DFT results

| Formula | Symmetry | Case | Method | Result | lab value |
|---|---|---|---|---|---|
| rock-salt cerium antimonide | - | - | r2SCAN meta-GGA | N(E) within ~0.4 eV of E_F 0.766 states/eV per atom; spin polarization ratio near the Fermi energy 87.84 %; maximum spin magnetic moment on a single atom 1.002 Bohr magnetons | ordered moment 2.06 μB (NaCl structure, for Ce) |
| strontium platinum germanide (SrPtGe) | P213 | - | DFT (PBEsol) | N(E) within ~0.4 eV of E_F 0.273 states/eV per atom | - |
| gadolinium iridium silicide (GdIr2Si2) | I4/mmm | (001) biaxial strain, ε = -1% | DFT (PBEsol) | N(E) within ~0.4 eV of E_F 0.360 states/eV per atom; highest phonon frequency at q = 0 for the cell used in the calculation 483.2 cm-1; maximum spin magnetic moment on a single atom 7.024 Bohr magnetons; E_strained − E_unstrained 4.233 meV/atom; direction-averaged in-plane stress σ_ip (positive for tension) -4.147 GPa | - |
| RhCo intermetallic | P3m1 | Ag on the Rh site (Ag_Rh) (site 5 of 7), 4.76% Ag-doped | v2-sregTM | N(E) within ~0.4 eV of E_F 1.195 states/eV per atom; spin polarization ratio near the Fermi energy -24.09 %; total magnetic moment per cell 44.34 Bohr magnetons; maximum spin magnetic moment on a single atom 1.993 Bohr magnetons | - |
| gamma-trititanium pentoxide | - | Cu on the Ti site (Cu_Ti) (site 2 of 2), 1/12 substitution | r2SCAN meta-GGA | N(E) within ~0.4 eV of E_F 0.582 states/eV per atom | - |
| Mg2YPd3 intermetallic | P4/mmm | neutral O interstitial (O_i), 24-atom simulation cell | HSE06 hybrid DFT | N(E) within ~0.4 eV of E_F 0.309 states/eV per atom | - |
| magnesium cadmium carbide (MgCd7C4) | P-43m | - | DFT (PBEsol) | N(E) within ~0.4 eV of E_F 0.103 states/eV per atom; highest phonon frequency at q = 0 for the cell used in the calculation 401.2 cm-1 | - |
| C6MoSi5 | P3m1 | - | HSE06 hybrid DFT | N(E) within ~0.4 eV of E_F 0.117 states/eV per atom | - |